First-principles data

According to DFT-r2SCAN, LaTa3O9 (Pnma) has a vibrational free energy (50 K) of 68 meV/atom, a vibrational free energy (100 K) of 66 meV/atom, a vibrational free energy (200 K) of 56 meV/atom, a vibrational free energy (298 K) of 39 meV/atom, a vibrational free energy (600 K) of -48 meV/atom and a vibrational free energy (1000 K) of -219 meV/atom.
According to DFT-r2SCAN, TiFeAs (P-62m) has a vibrational free energy (50 K) of 39 meV/atom, a vibrational free energy (100 K) of 37 meV/atom, a vibrational free energy (200 K) of 23 meV/atom, a vibrational free energy (298 K) of 0.0 meV/atom, a vibrational free energy (600 K) of -114 meV/atom and a vibrational free energy (1000 K) of -325 meV/atom.
At the DFT-r2SCAN level, Sr2Pt3O9 (I23) shows a vibrational free energy (50 K) of 66 meV/atom, a vibrational free energy (100 K) of 64 meV/atom, a vibrational free energy (200 K) of 54 meV/atom, a vibrational free energy (298 K) of 37 meV/atom, a vibrational free energy (600 K) of -52 meV/atom and a vibrational free energy (1000 K) of -225 meV/atom.
At the DFT-r2SCAN level, Ca5P8 (C2/m) shows a vibrational free energy (50 K) of 44 meV/atom, a vibrational free energy (100 K) of 42 meV/atom, a vibrational free energy (200 K) of 29 meV/atom, a vibrational free energy (298 K) of 6 meV/atom, a vibrational free energy (600 K) of -104 meV/atom and a vibrational free energy (1000 K) of -307 meV/atom.
At the r2SCAN+rVV10 level, β-plumbous oxide shows a vibrational free energy (50 K) of 39 meV/atom, a vibrational free energy (100 K) of 34 meV/atom, a vibrational free energy (200 K) of 13 meV/atom, a vibrational free energy (298 K) of -17 meV/atom, a vibrational free energy (600 K) of -150 meV/atom and a vibrational free energy (1000 K) of -385 meV/atom.